Computed values

* NiMgGeO4 [Imma], 300 K: r2SCAN+U a-axis κ_ph within one 100 nm crystallite 13 W/m·K, b-axis lattice thermal conductivity of a single 100 nm grain 16 W/m·K, lattice thermal conductivity along the c axis within a single 100 nm grain 13 W/m·K
* ULi4S4 [C2/m]: HSE06 calculated band gap 2.51 eV
* B2 AuMg (100), a half layer of Au termination above Mg: r²SCAN vacuum work function 4.36 eV
* CrSeI [Cmcm]: r2SCAN+rVV10 net spin moment 1.00 Bohr magnetons per atom
* CoBi2 [C2/m]: r2SCAN+rVV10 per-atom electron population of the occupied Co(3d) states 7.9, barycentre of the filled part of the Co 3d band referenced to the Fermi energy -2.19 eV, per-atom electron population of the occupied Bi(6s) states 1.9, barycentre of the filled part of the Bi 6s band referenced to the Fermi energy -10.93 eV, per-atom electron population of the occupied Bi(6p) states 3.2, barycentre of the filled part of the Bi 6p band referenced to the Fermi energy -3.09 eV
* molybdenum hemicarbide [R-3m]: r²SCAN average volume per atom 12.4 A^3/atom
* Sr4PBiO [I4mm]: PBEsol elastic stiffness c33 77.96 GPa, elastic stiffness c44 25.32 GPa, VRH Poisson's ratio 0.235, longitudinal sound velocity v_l (polycrystalline) 4.038 km/s, shear sound speed (polycrystalline) 2.376 km/s, Debye temperature derived from elastic moduli 256.6 K
* InPtTi [P63/mmc]: HSE06 frequency of the lowest Γ-point optical mode (negative values denote imaginary frequencies) 56.59 cm^-1
* ZnVSiO5 [P-1]: r2SCAN+U average on-site force constant of Zn 159 N/m, average on-site force constant of V 383 N/m, average on-site force constant of Si 689 N/m, average on-site force constant of O 289 N/m
* BaV8O16 [P-1]: r²SCAN net spin moment 0.40 Bohr magnetons per atom
* NiErGe2 [Immm]: r²SCAN ε_1 at 633 nm 4.2, imaginary part of the dielectric constant at a wavelength of 633 nm 19
* InZrHf2N [P4/mmm]: r²SCAN Zr quadrupolar coupling constant C_Q (absolute value) 39.0 MHz, position of the highest-frequency peak in the zirconium NQR spectrum 11.7 MHz, V_zz at the In nucleus 3.54 ×10²¹ V/m², (V_xx − V_yy)/V_zz at the In site 0.00, In quadrupolar coupling constant C_Q (absolute value) 66.1 MHz, position of the highest-frequency peak in the indium NQR spectrum 11.0 MHz
* Ti7N8 [Fm-3m]: r²SCAN bulk modulus 268 GPa
* In2KCsO2 [Cm], applied [001]–[010] shear of +1.2%: HSE06 calculated smallest direct gap 1.935 eV, strain energy E_s 0.241 meV/atom, τ_shear 0.187 GPa
* wurtzite-derived Mg2PN3, valence-band holes: PBEsol on HSE06 bands μ_drift (300 K) 26 cm² V⁻¹ s⁻¹, weighted carrier mobility at 300 K 96 cm² V⁻¹ s⁻¹, carrier diffusion coefficient at 300 K 0.67 cm²/s, transport lifetime τ_tr at 300 K 19 fs, acoustic-phonon resistivity share ρ_ac/ρ to the nearest 5% 30, m*_cond(300 K) 1.3 mₑ
* AlVO4 [P-1], at 300 K: r²SCAN κ_L 8.1 W/m·K, lattice thermal conductivity κ_l in the absence of isotopic disorder 8.1 W/m·K, κ_lat (grain size 100 nm) 4.8 W/m·K, thermal diffusivity of the lattice 3.4 mm²/s, ρc_v 2.39 MJ/(m³ K), specific-heat-weighted anharmonic phonon linewidth in percent of frequency 1.3
* Ta3NbO10 [Cm], +0.8% biaxial strain in the (001) plane: PBEsol (remark: doubtful) electron effective mass 0.42 mₑ
* Na4ZnP6O18·6H2O [P-1]: r2SCAN shifted to the HSE06 gap principal refractive index at 589 nm (36° from b) 1.49, refractive index at 589 nm approximately along c* 1.50, n (λ = 589 nm, E at 20° to a) 1.52
* HgMgSe2 [Cm]: r2SCAN+rVV10 vibrational Helmholtz free energy at 50 K 25 meV/atom, vibrational Helmholtz free energy at 100 K 17 meV/atom, vibrational Helmholtz free energy at 200 K -10 meV/atom, vibrational Helmholtz free energy at 298 K -49 meV/atom, vibrational Helmholtz free energy at 600 K -210 meV/atom, vibrational Helmholtz free energy at 1000 K -483 meV/atom
* ZnCu4Ca2Ge3 [P-4m2]: r²SCAN orbital-resolved DOS at E_F for Ca 3d (eV⁻¹ per Ca atom) 0.44, orbital-resolved DOS at E_F for Cu 3d (eV⁻¹ per Cu atom) 0.13, orbital-resolved DOS at E_F for Zn 3d (eV⁻¹ per Zn atom) 0.009, orbital-resolved DOS at E_F for Ge 4s (eV⁻¹ per Ge atom) 0.032, orbital-resolved DOS at E_F for Ge 4p (eV⁻¹ per Ge atom) 0.51
* CuMnSbO6 [P42nm]: r2SCAN+U Bader volume averaged over Cu sites 7.5 Å^3, Bader volume averaged over Mn sites 6.7 Å^3, Bader volume averaged over Sb sites 8.8 Å^3, Bader volume averaged over O sites 11.4 Å^3
* C8H12Br2O [P-1]: r2SCAN+rVV10 electron effective mass 2.90 mₑ
* Mn4P7O24 [P-1]: HSE06 calculated band gap 2.14 eV
* TiFeNaO4 [Pmc21]: r2SCAN+U net spin moment 0.00 Bohr magnetons per atom
* AuLa2LiO2Te2 [P-4m2]: MACE-MPA-0+D3(BJ) (machine-learned potential) formation energy -2.19 eV/atom
* In3ScSr2O8 [R-3m]: evGW0@r2SCAN calculated smallest direct gap 3.832 eV
* Ir3ZnAl2 [P4/mmm]: r²SCAN V_zz at the Zn nucleus 0.41 ×10²¹ V/m², (V_xx − V_yy)/V_zz at the Zn site 0.00, Zn quadrupolar coupling constant C_Q (absolute value) 1.20 MHz, position of the highest-frequency peak in the zinc NQR spectrum 0.359 MHz, V_zz at the Al nucleus 0.01 ×10²¹ V/m²
* CdI2-type hafnium(IV) telluride, at 0.5 GPa: r2SCAN+D3(BJ) N(E) within ~0.2 eV of E_F 0.175 states/eV per atom, average Fermi velocity 3.774 10⁵ m/s
* Sn3FeCa [I4mm]: r²SCAN net spin moment 0.36 Bohr magnetons per atom
* ReBi3BaNa2O13 [P-3]: vdW-DF-cx calculated band gap 1.43 eV
* Fe4CaSr3O12 [P4/mmm]: r2SCAN+U minimum Fe–O interatomic distance 1.91 Å, minimum Ca–O interatomic distance 2.68 Å, minimum Sr–O interatomic distance 2.70 Å
* W3Te2Se2S2 [P3m1]: r2SCAN+rVV10 minimum W–S interatomic distance 2.44 Å, minimum W–Se interatomic distance 2.54 Å, minimum W–Te interatomic distance 2.69 Å